Simulation summary

RbK₂Np₃S₈ (Cm)
functional: r2SCAN+rVV10
electron effective mass along the b axis: 1.9 mₑ
m$_{e}$* along a: 5.0 mₑ

monoclinic Ag$_{2}$Mg$_{3}$Br$_{8}$ (C2/m, monoclinic)
functional: r2SCAN+rVV10
electron effective mass along the b axis: 0.27 mₑ
effective electron mass at 9° to the c direction: 0.34 mₑ
conduction-band effective mass 9° off the bc-plane normal: 0.45 mₑ

rhombohedral SrNi$_{3}$(CO$_{3}$)$_{4}$ (R32, rhombohedral)
functional: r2SCAN+U
electron eff. mass (ab plane): 6.5 mₑ
electron effective mass along c: 18 mₑ

triclinic ytterbium selenite fluoride (P$\bar{1}$, triclinic)
functional: r2SCAN meta-GGA
electron effective mass at 18° from [1$\bar{1}$0]: 18 mₑ
electron effective mass at 20° from [110]: 20 mₑ
electron effective mass at 20° from c*: 26 mₑ

monoclinic FrTlMnCl$_{4}$ (P2$_{1}$/m, monoclinic)
functional: r2SCAN+U+rVV10
m$_{e}$* along a: 0.59 mₑ
electron effective mass along the b axis: 0.62 mₑ
effective mass of electrons along the ab-plane normal: 30 mₑ

monoclinic ordered MgSnAs$_{1.5}$P$_{0.5}$ (C2, monoclinic)
functional: r2SCAN+rVV10
electron m* at 10° relative to the a axis: 0.11 mₑ
electron effective mass along the b axis: 0.12 mₑ
electron effective mass at 10° from c*: 0.13 mₑ

LaYSb2O8 (I-4)
functional: r2SCAN meta-GGA
electron eff. mass (ab plane): 0.46 mₑ
electron effective mass along c: 0.50 mₑ

monoclinic Ge$_{4}$SiS$_{6}$ (Cc, monoclinic)
functional: r2SCAN+rVV10
electron effective mass at 8° from c*: 0.50 mₑ
electron effective mass along the b axis: 2.2 mₑ
electron m* at 8° relative to the a axis: 4.2 mₑ